DFT results

The (11-2) surface plane of MnCo5Pt4 in C2/m was studied in DFT-r2SCAN, where its work function Φ equals 4.89 eV.
Within rev-vdW-DF2, a (110)-oriented slab of Mg2AuAg (about 9 Å thick, with Cu for the outermost Ag) is found to have a work function Φ of 4.15 eV.